Q: What does MACE-MPA-0 (machine-learned potential) give for GeAs₂S₂Te₂ (space group #44)?
A: The unit cell volume is 356.1 Å³ and the number of formula units Z is 2.

Q: What does r²SCAN give for KCu₃Se₂ (space group #164)?
A: The unit cell volume is 152.3 Å³ and the number of atoms in the cell is 6.

Q: What does PBEsol give for Re₂CrMn₃ (space group #166)?
A: The cell volume V (hexagonal axes) is 211.0 Å³ and the number of atoms in the cell is 18.

Task: estimate the PET-OMAD-S (machine-learned potential) result for InGaAlN₃ (space group #8).
Answer: unit cell volume 147.4 Å³, number of atoms in the cell 12 and volume per atom 12.28 Å³

Q: What does PBE give for Sb₂AlNP₂ (space group #156)?
A: The cell volume V is 143.1 Å³ and the number of atoms in the cell is 6.

Task: estimate the r²SCAN result for ZrMo₂O₅ (space group #1).
Answer: conventional cell volume (Z = 10) 948.8 Å³

Task: estimate the r2SCAN+rVV10 result for WCd₇Zn₈Sn₁₆Sb₃₂ (space group #81).
Answer: conventional cell volume (Z = 1) 2084 Å³

Q: What does vdW-DF-cx give for C15 YbAl₂?
A: The cell volume is 475.9 Å³, the number of formula units Z is 8 and the volume per atom is 19.83 Å³.

Task: estimate the r²SCAN result for KNbMoN₄ (space group #82).
Answer: cell volume (14 atoms) 285.3 Å³

Q: What does r²SCAN give for Pt3Ga3Sn4 (space group Im-3m)?
A: The volume of the conventional unit cell is 806.0 Å³ and the number of formula units Z is 4.

Task: estimate the SOGGA result for SrCd₂F₆ (space group #162).
Answer: cell volume V (9 atoms) 149.2 Å³

Q: What does PET-OMat-S+D3(BJ) (machine-learned potential) give for NbFeP (space group F-43m)?
A: The volume of the conventional unit cell (12 atoms) is 167.7 Å³.

Q: What does PET-OMat-S (machine-learned potential) give for Al₅GaN₄As₂ (space group #157)?
A: The unit cell volume (12 atoms) is 172.4 Å³ and the volume per atom is 14.37 Å³.

Task: estimate the WC result for Si₃C (space group #160).
Answer: volume of the conventional unit cell (hexagonal axes) 174.0 Å³ and number of formula units Z 3

Q: What does r²SCAN give for Ba₃P₂O₂Se₆ (space group #164)?
A: The conventional cell volume (Z = 1) is 366.1 Å³.

Q: What does SevenNet-0 (machine-learned potential) give for YRh₂B₂C (space group #69)?
A: The unit cell volume (24 atoms) is 299.6 Å³ and the volume per atom is 12.48 Å³.

Task: estimate the AM05 result for AgCdAsS₄ (space group #82).
Answer: volume of the conventional unit cell (Z = 2) 318.0 Å³ and volume per atom 22.72 Å³

Q: What does r²SCAN give for DyFe₄Al₈ (space group #139)?
A: The unit cell volume (Z = 2) is 379.1 Å³.

Task: estimate the r2SCAN+rVV10 result for In7GaSe8 (space group R3m).
Answer: cell volume V (hexagonal axes) 1383 Å³, number of formula units Z 3 and volume per atom 28.81 Å³

Task: estimate the PBEsol result for Ca₂AuMg (space group #123).
Answer: unit cell volume (Z = 1) 101.5 Å³

Q: What does r2SCAN+rVV10 give for AlC₃N₅ (space group #19)?
A: The unit cell volume is 342.4 Å³ and the number of formula units Z is 4.

Q: What does HSE06 give for LaOBr (space group P4/nmm)?
A: The unit-cell volume (Z = 2) is 141.5 Å³ and the volume per atom is 23.58 Å³.

Task: estimate the r²SCAN result for Sr₂PdWO₆ (space group #14).
Answer: conventional cell volume 263.6 Å³ and number of atoms in the cell 20

Q: What does r2SCAN0 give for CsICl₂ (space group #166)?
A: The volume of the unit cell (hexagonal axes) is 430.2 Å³ and the number of atoms in the cell is 12.